Calculated properties

compound, space group, system, functional, remark, result
MnTiBa2Se6, "P-3m1, #164", +0.75% biaxial strain parallel to (0001), SCAN, not the ground state, DOS near E_F (about ±0.2 eV) 0.197 states/eV per atom; spin polarization around the Fermi energy 35.76 %; maximum local spin moment 3.250 Bohr magnetons
Zn3MgS4, "P-43m, #215", "S antisite on the Zn site (S_Zn), optimal growth conditions for forming the defect", r2SCAN with HSE06 band edges, -, charge-state +3 formation energy (E_F at the VB maximum) 1.45 eV; charge-state +2 formation energy (E_F at the VB maximum) 1.12 eV; charge-state +1 formation energy (E_F at the VB maximum) 1.36 eV; charge-state 0 formation energy (E_F at the VB maximum) 2.27 eV; charge-state -1 formation energy (E_F at the VB maximum) 4.31 eV; charge-state -2 formation energy (E_F at the VB maximum) 6.75 eV
Ga2O3(100) [C2/m] with a CdSnAs2(100) [I-42d] overlayer, -, -, r2SCAN+rVV10 with HSE06 band edges, -, valence band offset (CdSnAs2 relative to Ga2O3) 2.56 eV; conduction band offset (CdSnAs2 relative to Ga2O3) -1.42 eV
NiV2Te2O10, P-1, at 300 K, r2SCAN+U, -, 50% thermal conductivity accumulation frequency at 100 nm grain size 76 cm^-1; 90% thermal conductivity accumulation frequency at 100 nm grain size 305 cm^-1